First-principles data

formula & symmetry & method & remark & average nearest-neighbor distance at the 3-coordinate Ca site [angstrom] \\
\hline
SrH₂CaO₂BrCl & Cm, #8 & r2SCAN & doubtful: two programs disagree under PBEsol & 2.329 \\